Computed values

compound; symmetry; method; remark; result
KCoIr2Te8; P-1, #2; r2SCAN meta-GGA; -; net moment per formula unit 0.00 μB
Rb4Ti2NH2OF15; P1, #1; r2SCAN meta-GGA; -; magnetic moment per formula unit 0.00 μB
IrTaTe4; C2/m, #12; r2SCAN+rVV10; -; magnetic moment 0.00 μB per formula unit
Sr3PbSe4; I4/mmm, #139; r2SCAN+rVV10; -; total magnetic moment 0.00 μB per formula unit
MgAs2; Pna21, #33; r2SCAN meta-GGA; -; total magnetic moment per formula unit 0.00 μB
NaMnSi2O6; C2/c, #15; HSE06 hybrid DFT; -; magnetic moment 4.0 μB/formula unit
Rb12K12AgO6Cl11; C2, #5; r2SCAN+rVV10; -; total magnetic moment per formula unit 0.00 μB
MnRu; Pm-3m, #221; MGGAC; -; net moment 3.19 μB/formula unit
PbSO4; I41/a; r2SCAN meta-GGA; -; net magnetic moment 0.00 μB per formula unit
LiCd2In5As4Te4; P-421m, #113; r2SCAN meta-GGA; -; total magnetization 0.00 μB per formula unit
MoWVSnS8; Cm, #8; HSE06+D3(BJ); another spin order may be lower; magnetic moment per formula unit 1.07 μB
MnAg2Au9; P4/mmm, #123; r2SCAN meta-GGA; -; total magnetic moment 0.00 μB per formula unit
Ti3SnO8; Cmmm, #65; r2SCAN meta-GGA; -; total spin moment 0.00 μB per formula unit
SrY2O4; Cmcm, #63; r2SCAN+U; -; magnetic moment 0.00 μB per formula unit
VMnRuGa; F-43m, #216; r2SCAN meta-GGA; -; net moment 0.00 μB/formula unit
Pb3La2Br12; P-3; DFT (PBE); -; net moment per formula unit 0.00 μB